DFT results

[r2SCAN] Y4InGa (space group P21/m): site moments (In) = -0.07 μB, site moments (Ga) = -0.06 μB
[r2SCAN] EuSbF8 (space group P21/m): site moments (Eu) = 5.88 μB
[r2SCAN+rVV10] PuSr2S4 (space group Pbam): site moments (Pu) = 4.03 μB
[r2SCAN] Mo3VGaS8 (space group R3m): site moments (V) = 1.16 μB, site moments (Mo) = 0.18 μB
[r2SCAN+rVV10] Ni2YCa (space group R3m): site moments (Y) = -0.03 μB
[r2SCAN] NpLa2O6 (space group C2/m): site moments (Np) = 0.96 μB
[r2SCAN+U] Ag3CrF7 (space group Cmmm): site moments (Cr) = 2.36 μB
[r2SCAN] RuSr2NaO6 (space group P2_1/c): site moments (Ru) = 0.54 μB
[r2SCAN+U] BaMn2CmO5 (space group P4/mmm): site moments (Cm) = 6.50 μB
[r2SCAN+rVV10] Rb2PuBr6 (space group P4/mnc): site moments (Pu) = 4.00 μB
[r2SCAN+U+rVV10] C8H14CoO12 (space group P-1): site moments (Co) = 2.63 μB
[r2SCAN+rVV10] CrK4S4 (space group P4_2/nmc): site moments (Cr) = 1.82 μB